Q: What does PBEsol give for hexagonal LiInC12 [P6/mmm, #191]?
A: The volume of the conventional unit cell is 157.8 Å³ and the number of atoms in the cell is 14.

Q: What does r2SCAN give for trigonal Sn4CGe3 [P3m1, #156]?
A: The volume of the conventional unit cell (Z = 1) is 203.3 Å³.

Q: What does r2SCAN give for tetragonal Hf6Os5Ag2 [I4/mmm, #139]?
A: The volume of the conventional unit cell (26 atoms) is 451.4 Å³.

Task: estimate the LC-ωPBE result for NaS [C2/m].
Answer: volume of the conventional unit cell 165.1 Å³, number of atoms in the cell 8 and volume per atom 20.64 Å³

Q: What does r2SCAN+rVV10 give for tetragonal BaYBi [I4/mmm, #139]?
A: The volume of the conventional unit cell is 447.7 Å³, the number of atoms in the cell is 12 and the volume per atom is 37.31 Å³.

Task: estimate the LDA result for In2AsSb [P3m1].
Answer: volume of the conventional unit cell 370.4 Å³, number of atoms in the cell 12 and volume per atom 30.87 Å³

Q: What does r2SCAN give for monoclinic Ta2RhIrSn2 [Pm, #6]?
A: The volume of the conventional unit cell (Z = 4) is 470.9 Å³.

Q: What does r2SCAN give for Lu6Te2S [C2/m]?
A: The volume of the conventional unit cell is 500.7 Å³ and the number of atoms in the cell is 18.

Task: estimate the PET-OMat-S (machine-learned potential) result for CaPd2SiAs [I4mm].
Answer: volume of the conventional unit cell 184.1 Å³ and number of atoms in the cell 10

Task: estimate the PBE result for zinc-blende AlP [F-43m].
Answer: volume of the conventional unit cell (8 atoms) 166.9 Å³

Task: estimate the rev-vdW-DF2 result for tetragonal WPt2Cu [P4/mmm, #123].
Answer: volume of the conventional unit cell (Z = 1) 57.90 Å³

Task: estimate the r2SCAN+D3(BJ) result for orthorhombic elemental selenium (Se) [Pmma, #51].
Answer: volume of the conventional unit cell (4 atoms) 94.66 Å³

Task: estimate the vdW-DF-cx result for CrPC [R-3m].
Answer: volume of the conventional unit cell (hexagonal axes, Z = 6) 193.6 Å³

Task: estimate the HSE06+D3(BJ) result for Rh3P3I5Br [P31m].
Answer: volume of the conventional unit cell 285.9 Å³, number of atoms in the cell 12 and volume per atom 23.82 Å³

Q: What does r2SCAN+U give for monoclinic Sc3IrV4O16 [P2, #3]?
A: The volume of the conventional unit cell (24 atoms) is 247.4 Å³.

Q: What does r2SCAN give for tetragonal Li2CoSnS4 [I-42m, #121]?
A: The volume of the conventional unit cell (16 atoms) is 333.9 Å³.